{"formula": "Ga3RhSc2", "sg": "No. 194", "xc": "DFT (r2SCAN)", "volume of the conventional unit cell [Å³]": 199.5, "number of formula units Z": 2, "volume per atom [Å³]": 16.62}
{"formula": "vacancy-ordered double perovskite Cs2TeI6", "xc": "DFT (r2SCAN)", "volume of the conventional unit cell [Å³]": 1684, "number of atoms in the cell": 36}